Simulation summary

Crystal & Space group & System & Method & Result \\
\hline
orthorhombic TiTaAl$_6$ & Cmmm & Cd atom occupying an Al lattice site (site 3 of 3), 1-in-24 doping, with +1.5% equibiaxial strain parallel to (001), a {110} plane of the underlying tetragonal lattice & LDA & substitution energy 1.13 eV \\
LaU2Se4 & I-42d & - & GGA-PBE & formation energy -1.38 eV per atom \\